Q: What does DFT (r2SCAN) give for the (011) surface of BaYAgO3 (space group P21/m) (ending in Ba over O and AgO)?
A: The surface energy is 0.64 J/m2.

Task: estimate the DFT (LDA) result for a (001) slab of CoPt2 (space group Cmcm) (5.7 Å thick) (remark: doubtful: it includes the strain energy of another functional's geometry).
Answer: surface energy 2.94 J/m2

Q: What does DFT (r2SCAN) give for a (110) slab of WMo2O6 (space group P4_2/mnm)?
A: The surface energy is 0.98 J/m2.

Task: estimate the DFT (r2SCAN) result for the (112) surface of NaAgBeSiS4 (space group I-4).
Answer: surface energy 0.44 J/m2

Q: What does DFT (r2SCAN) give for a (321) slab of Hf2Ni (space group I4/mcm) (nonmagnetic calculation)?
A: The surface energy is 2.16 J/m2.

Q: What does DFT (r2SCAN) give for a (201) slab of CoOsSiP7 (space group Pc) (nonmagnetic calculation) (remark: may be polar)?
A: The surface energy is 1.41 J/m2.

Q: What does DFT (r2SCAN) give for a (20-1) slab of β-V4As3 (terminated by half a plane of V over VAs)?
A: The surface energy is 1.36 J/m2.

Q: What does r2SCAN+rVV10 give for a (01-18) slab of ZnInSbTe (space group R3m)?
A: The surface energy is 0.47 J/m2.

Task: estimate the r2SCAN+rVV10 result for a (010) slab of Y3AuO (space group Pnma).
Answer: surface energy 1.49 J/m2

Q: What does r2SCAN+rVV10 give for the (0001) surface of YbMg2Sb2 (space group P-3m1) (ending in Mg over Sb)?
A: The surface energy is 0.70 J/m2.

Q: What does DFT (r2SCAN) give for a (11-22) slab of Zr3N (space group P6_322)?
A: The surface energy is 2.09 J/m2.

Task: estimate the r2SCAN+rVV10 result for the (0001) surface of 1T-TaS2 (space group P-3m1) (ending in S over Ta).
Answer: surface energy 0.20 J/m2

Q: What does r2SCAN+rVV10 give for a (210) slab of In3GaAs4 (space group P-43m)?
A: The surface energy is 0.61 J/m2.

Q: What does r2SCAN+rVV10 give for a (10-17) slab of MgTeS3 (space group R3c)?
A: The surface energy is 0.40 J/m2.

Task: estimate the DFT (r2SCAN) result for a (100) slab of Sc16Mo7SeO48 (space group Fmmm).
Answer: surface energy 0.93 J/m2

Q: What does DFT (r2SCAN) give for the (110) surface of SrCeEuYBi2Au2O12 (space group P1)?
A: The surface energy is 0.62 J/m2.

Task: estimate the r2SCAN+rVV10 result for a (010) slab of Be3TeSe2 (space group Cmc2_1).
Answer: surface energy 0.59 J/m2

Q: What does TM give for a (100) slab of SrZn2Al2 (space group I4/mmm) (4.2 Å thick) (remark: doubtful: it includes the strain energy of another functional's geometry)?
A: The surface energy is 1.19 J/m2.

Q: What does DFT (r2SCAN) give for the (001) surface of LaRh2Ge2 (space group I4/mmm) (ending in half a plane of La over Ge)?
A: The surface energy is 1.20 J/m2.

Task: estimate the DFT (r2SCAN) result for a (0001) slab of Al6C5 (space group R-3c) (remark: perhaps lowered by a distortion).
Answer: surface energy 0.48 J/m2

Q: What does DFT (r2SCAN) give for a (10-2) slab of Hf14ZrNbO32 (space group P1)?
A: The surface energy is 1.57 J/m2.

Q: What does DFT (r2SCAN) give for a (100) slab of Fe4Co3Ni (space group P4/mmm)?
A: The surface energy is 2.64 J/m2.

Task: estimate the DFT (r2SCAN) result for the (0001) surface of TbPd2Cu3 (space group P6/mmm).
Answer: surface energy 1.52 J/m2

Q: What does DFT (r2SCAN) give for a (100) slab of TaNb2C3 (space group P4/nmm) (6.3 Å thick)?
A: The surface energy is 3.31 J/m2.